Calculated properties

Ag5Mg12Sr2 (R-3m)
functional: DFT (r2SCAN)
energy above the hull (EAH): 48 meV per atom
cohesive energy Ec: 2.15 eV per atom
density of states at the Fermi level: 0.41 per eV per atom
γ_band: 18.4 mJ/(mol K²)
density: 3.82 g/cm³

AlTaTiC (P6_3mc)
functional: DFT (r2SCAN)
energy above the hull (EAH): 0.0 meV per atom
cohesive energy Ec: 6.70 eV per atom
density of states at the Fermi level: 0.32 per eV per atom
γ_band: 2.96 mJ/(mol K²)
density: 7.94 g/cm³
formation energy per atom including spin-orbit coupling: -0.735 eV per atom

SnPdPu (P6_3/mmc)
functional: DFT (r2SCAN)
energy above the hull (EAH): 40 meV per atom
cohesive energy Ec: 4.24 eV per atom
density of states at the Fermi level: 0.59 per eV per atom
γ_band: 4.20 mJ/(mol K²)
density: 12.13 g/cm³
formation energy per atom including spin-orbit coupling: -0.692 eV per atom

RhAlCa2O6 (C2/m)
functional: DFT (r2SCAN)
energy above the hull (EAH): 36 meV per atom
cohesive energy Ec: 5.45 eV per atom
density of states at the Fermi level: 0.32 per eV per atom
γ_band: 7.6 mJ/(mol K²)
density: 4.75 g/cm³

U3AgK2Se8 (Cm)
functional: r2SCAN+rVV10
energy above the hull (EAH): 63 meV per atom
cohesive energy Ec: 4.51 eV per atom
density of states at the Fermi level: 0.11 per eV per atom
γ_band: 3.6 mJ/(mol K²)
density: 5.64 g/cm³
formation energy per atom including spin-orbit coupling: -1.338 eV per atom

La6Ir2SeS3 (C2/m)
functional: r2SCAN+rVV10
energy above the hull (EAH): 29 meV per atom
cohesive energy Ec: 6.21 eV per atom
density of states at the Fermi level: 0.57 per eV per atom
γ_band: 16.2 mJ/(mol K²)
density: 7.25 g/cm³
formation energy per atom including spin-orbit coupling: -1.822 eV per atom

Y3RhCu3 (C2/m)
functional: DFT (r2SCAN)
energy above the hull (EAH): 62 meV per atom
cohesive energy Ec: 4.59 eV per atom
density of states at the Fermi level: 0.61 per eV per atom
γ_band: 10.08 mJ/(mol K²)
density: 6.58 g/cm³

Cu5Au6Ga (P2/m)
functional: DFT (r2SCAN)
energy above the hull (EAH): 13 meV per atom
cohesive energy Ec: 3.64 eV per atom
density of states at the Fermi level: 0.28 per eV per atom
γ_band: 8.0 mJ/(mol K²)
density: 14.67 g/cm³
formation energy per atom including spin-orbit coupling: -0.080 eV per atom

ZrTe3 (Cmcm)
functional: r2SCAN+rVV10
energy above the hull (EAH): 5 meV per atom
cohesive energy Ec: 4.20 eV per atom
density of states at the Fermi level: 0.27 per eV per atom
γ_band: 2.56 mJ/(mol K²)
density: 6.57 g/cm³
formation energy per atom including spin-orbit coupling: -0.823 eV per atom
experiment: ZrTe3 (P21/m): density = 6970 kg/m³

Mn3As7 (Im-3m)
functional: DFT (r2SCAN)
energy above the hull (EAH): 282 meV per atom
cohesive energy Ec: 2.96 eV per atom
density of states at the Fermi level: 0.46 per eV per atom
γ_band: 10.9 mJ/(mol K²)
density: 7.18 g/cm³

MnHf6P2 (P-62m)
functional: DFT (r2SCAN)
energy above the hull (EAH): 91 meV per atom
cohesive energy Ec: 6.05 eV per atom
density of states at the Fermi level: 0.51 per eV per atom
γ_band: 10.89 mJ/(mol K²)
density: 12.04 g/cm³
formation energy per atom including spin-orbit coupling: -0.700 eV per atom

FeTiSi (Pnma)
functional: DFT (r2SCAN)
energy above the hull (EAH): 0.0 meV per atom
cohesive energy Ec: 5.32 eV per atom
density of states at the Fermi level: 0.25 per eV per atom
γ_band: 1.80 mJ/(mol K²)
density: 5.45 g/cm³
experiment: FeTiSi (ordered Fe2P-type superstructure, orthorhombic, Ima2): density = 5.51 g/cm³ (X-ray density)